SrSnBi2 intermetallic [P4/mmm, No. 123]; r2SCAN+rVV10; electronic density of states at the Fermi level N(EF): 0.55 per eV per atom
potassium neptunium vanadium sulfide (K2Np2VS6) [C2/m, No. 12], 237Np Mössbauer spectroscopy; r2SCAN+rVV10; Np IS vs. NpAl2: -2 mm/s
CrCl3·6H2O [C2/c, No. 15]; r2SCAN+U+rVV10; elastic tensor component C46: -0.3 GPa
CaPS4 [P-1, No. 2]; r2SCAN+rVV10 shifted to the HSE06 gap; long-wavelength index of refraction: 2.17; electronic contribution to the dielectric constant: 4.71; refractive index at 589 nm: 2.26; long-wavelength birefringence: 0.182; birefringence at a wavelength of 589 nm: 0.212; νd: 17
francium neptunium sulfide (Fr2NpS3) [C2/c, No. 15]; r2SCAN+rVV10 shifted to the HSE06 gap; index of refraction for 589 nm light polarized perpendicular to the bc-plane: 2.05; n (E ∥ b, λ = 589 nm): 2.18; refractive index for 589 nm light polarised parallel to the c-axis: 2.81
sodium chromium protactinium selenide (Na3Cr2PaSe6) [C2/m, No. 12]; r²SCAN; theoretical full band gap of the gapped spin channel: 2.53 eV
strontium platinum hafnium oxide (Sr2PtHfO6) [P2_1/c, No. 14], (10-1) face, terminated by 2 O over O, from the bulk band edges; HSE; surface ionization potential: 6.21 eV
Li2ZnGeO4 (lithium zinc germanate) [Pc, No. 7]; r²SCAN; largest linear electro-optic coefficient: 1.48 pm/V; maximum n³r: 8.20 pm/V; maximum n³r/ε with ε along the applied field: 1.17 pm/V
barium indium phosphide (Ba3In2P4) [C2/c, No. 15], conduction-band electrons; r2SCAN + spin-orbit coupling; thermopower at 600 K for a doping level of 1e+18 cm⁻³: -690 μV K⁻¹; thermopower at 600 K for a doping level of 1e+19 cm⁻³: -492 μV K⁻¹; thermopower at 600 K for a doping level of 1e+20 cm⁻³: -298 μV K⁻¹; thermopower at 600 K for a doping level of 1e+21 cm⁻³: -121 μV K⁻¹
AgGa6Sn intermetallic [P-1, No. 2], 119Sn Mössbauer spectroscopy; r²SCAN; δIS (Sn, rel. to CaSnO3 or SnO2): 2.54 mm/s; ΔEQ(Sn): 1.07 mm/s; Vzz at the Sn nucleus: -12.8 ×10²¹ V/m²; EFG asymmetry parameter η at the Sn site: 0.19
mercury zinc telluride (HgZn2Te3) [P3m1, No. 156]; GGA-PBEsol; harmonic mean of the directional hole effective masses: 0.085 m0; GH: 19.74 GPa; isotropic Young's modulus in the Voigt–Reuss–Hill (VRH) scheme: 52.01 GPa; single-crystal elastic constant C11: 76.42 GPa; single-crystal elastic constant C12: 32.89 GPa
rubidium silver technetium oxide (RbAgTc2O8) [C2/m, No. 12]; r²SCAN; heat of formation: -1.51 eV per atom